Computed values

r2SCAN gives Cu2ZrTe2S (space group C2/m) a vib. entropy (50 K) of 28.2 J/(mol K), a vib. entropy (100 K) of 81.6 J/(mol K), a vib. entropy (200 K) of 164.4 J/(mol K), a vib. entropy (298 K) of 219.6 J/(mol K), a vib. entropy (600 K) of 321.0 J/(mol K) and a vib. entropy (1000 K) of 396.6 J/(mol K).